Computed values

Cu₂BeSnTe₄ (space group I-4) by r2SCAN+rVV10 → E_hull 15 meV atom⁻¹, cohesive energy of the solid 3.43 eV atom⁻¹, calculated density 5.96 g/cc, DFT+SOC formation energy -0.218 eV atom⁻¹
Tm₃Pt₃Ga₈ (space group Immm) by DFT-r2SCAN → calculated density 11.09 g/cc, electronic density of states at the Fermi level N(EF) 0.208 per eV per atom
KScCr2O8 (space group P-3m1) by r2SCAN + spin-orbit coupling → spin splitting of the valence band 0.00 meV, k-linear spin-splitting coefficient of the valence band 0.00 eV Å, magnitude of the conduction-band spin splitting 0.00 meV, linear spin-splitting coefficient of the conduction band 0.00 eV Å
V3S2, Ti substituting for V (13-fold site) in a sheet, 6.67% Ti by DFT (LDA) → DOS within ~0.4 eV of EF 0.748 states/eV per atom
Fe₂VO₅ (space group P2₁/c) by r2SCAN+U → average volume per atom 12.3 Å³ per atom
Mg₄P₆N₁₂S(211) surface (space group I-43m), outermost layer half a layer of N, subsurface N, from the bulk band edges by DFT-r2SCAN → surface ionization potential (IP) 6.60 eV
K-phase YSiO₂N (space group C2/c), N_Si center, site 8f at 0.22 0.46 0.12 by r2SCAN with HSE06 band edges (remark: further charges may be stable; By its imaginary polar vibration the perfect crystal would distort at 0 K, and these numbers are for the undistorted form) → (+/−) thermodynamic transition level above the valence band edge 2.41 eV, (+/−) thermodynamic transition level below the conduction band edge 3.36 eV, (−/3−) thermodynamic transition level above the valence band edge 3.68 eV, (−/3−) thermodynamic transition level below the conduction band edge 2.09 eV
TaNi₅Zn₂ (space group I4/mmm) by DFT-r2SCAN → C11 287 GPa, C12 155 GPa, C13 164 GPa, C33 261 GPa, C44 132 GPa, C66 125 GPa
Ba₂Ag₂HfSe₅ (space group C2/m) by HSE06 + spin-orbit coupling → S_undoped(600 K) with DOS scattering 198 μV/K, S_undoped(900 K) with DOS scattering 49 μV/K
Au₂O₂(SO₄) (space group Pc) by DFT-r2SCAN → Bader volume averaged over Au sites 18.9 Å3, Bader volume averaged over S sites 3.5 Å3, Bader volume averaged over O sites 13.3 Å3
CoPtCu₁₀ (space group C2/m), at 1.5 GPa by EAM (force field) (remark: without LO-TO splitting) → top zone-centre optical mode 296 cm^-1
Sc₂AgGa₉ (space group P4/mmm) by DFT-r2SCAN → Sc 3d projected DOS at the Fermi level (states/eV per Sc atom) 0.45, Ag 4d projected DOS at the Fermi level (states/eV per Ag atom) 0.098, Ga 4s projected DOS at the Fermi level (states/eV per Ga atom) 0.12, Ga 4p projected DOS at the Fermi level (states/eV per Ga atom) 0.22
SrCoTeO₅ (space group C2/c) by r2SCAN+U → mean Bader charge on strontium atoms 1.67 e, mean Bader charge on cobalt atoms 1.38 e, mean Bader charge on tellurium atoms 3.46 e, mean Bader charge on oxygen atoms -1.30 e
Cs₃TaNb₂O₆F₆ (space group Pc) by DFT-r2SCAN → signed distance to the hull of all other phases (positive above) 12 meV atom⁻¹
BaSm2PtO5 (space group P4/mbm), Sm on Pt's site by DFT-HSE06 (remark: 4f levels left out) → (+/−) thermodynamic transition level above the valence band edge 2.87 eV, (+/−) thermodynamic transition level below the conduction band edge 1.03 eV
Cs₂FeVS₄ (space group Fddd) by DFT-HSE06 → theoretical lowest direct bandgap 2.13 eV
GdY₁₅O₂₄(21-1) surface (space group C2), outermost layer 3 O, subsurface 3 O, 3 O, 3 O and GdY₅, from the bulk band edges by DFT-HSE06 → surface ionization potential (IP) 6.82 eV
CaYNi₄P₄ (space group P4/mmm) by DFT-r2SCAN → interband imaginary permittivity ε″ at 0.5 eV 30, interband imaginary permittivity ε″ at 0.75 eV 27, interband imaginary permittivity ε″ at 1 eV 21, interband imaginary permittivity ε″ at 1.25 eV 19, interband imaginary permittivity ε″ at 1.5 eV 17, interband imaginary permittivity ε″ at 2 eV 12
C₁₂H₁₂CdN₁₂ (space group P-1), mobile electrons by HSE06 + spin-orbit coupling → peak τ-scaled power factor σS²/τ at room temperature 6.3 ×10¹⁰ W/(m K² s), peak τ-scaled power factor σS²/τ at 600 K 9.4 ×10¹⁰ W/(m K² s), peak τ-scaled power factor σS²/τ at 900 K 10 ×10¹⁰ W/(m K² s)
VMo₂B₄ (space group Immm) by DFT-r2SCAN → absorption cross section per unit volume of a small sphere in water from 400 to 700 nm 17 μm²/μm³, absorption cross section per unit volume of a small sphere in water from 700 to 1350 nm 3.7 μm²/μm³
Sr2Au7Zn (space group P-4m2) by DFT-r2SCAN → absorption cross section per unit volume of a small sphere in water from 400 to 700 nm 31 μm²/μm³, absorption cross section per unit volume of a small sphere in water from 700 to 1350 nm 5.5 μm²/μm³
TiVCSi (space group Pmm2), Cᵢ× center, 32-atom cell by vdW-DF2 (remark: doubtful: the average over energy may be far from the value at the Fermi level itself, and can even change the other way) → DOS within ~0.4 eV of EF 0.602 states/eV per atom
Ba₂PtZrO₆ (space group Fm-3m), V_Zr center by r2SCAN with HSE06 band edges (remark: further charges may be stable) → unpaired electron count at charge -3 1, unpaired electron count at charge -4 0.00
SrCu₂O₂ (space group I4₁/amd), +1% biaxial strain in the (100) plane by DFT-r2SCAN → me* 1.29 m₀
monoclinic ZrO₂ (space group P2₁/c), Si_O center (3-fold site), 1 in 16 by DFT-HSE06 → unit cell dimension a 5.207 angstrom, lattice constant b 5.295 angstrom, lattice constant c 5.324 angstrom, avg. dopant–NN distance (3 neighbors) 2.287 angstrom, ΔV_atom/V_atom 2.893 %
La₃SbHO₂Cl (space group P4/nmm) by r2SCAN+rVV10 → bulk elastic modulus 70 GPa
AgAlS₂ (space group P3m1), In_Ag center, 1 in 9 by evGW@r2SCAN → theoretical width of the largest electronic gap close to EF 2.106 eV, theoretical highest occupied to lowest unoccupied eigenvalue gap 2.106 eV [experimental value: undoped AgAlS2 (chalcopyrite, I-42d): band gap = 3.13 eV]
MgO, F_O-Ga_Mg pair by PBE0 → (2+/0) thermodynamic transition level above the valence band edge 5.07 eV
MoSeS on MoS2 by HSE06 with r2SCAN's spin-orbit shift → theoretical band gap of MoS₂ 2.07 eV, theoretical band gap of MoSeS 1.94 eV
MoTeS on GaS by r2SCAN+rVV10 with HSE06 band edges → conduction band step from GaS to MoTeS -1.207 eV
Ba₂Ta₁₅O₃₂ (space group R-3), at 300 K by DFT-r2SCAN (remark: metallic, and in good metals electrons carry most of the heat; the lattice part leaves out scattering by electrons, so may be too high) → κph ∥ a 2.5 W/(m·K), κL,b 2.5 W/(m·K), lattice part of the thermal conductivity along c 2.0 W/(m·K)
Sr2CoRuO6 (space group C2/m), at 300 K by r2SCAN+U → frequency at which the normalised accumulated lattice thermal conductivity reaches 50% 90 cm^-1, frequency at which the normalised accumulated lattice thermal conductivity reaches 90% 268 cm^-1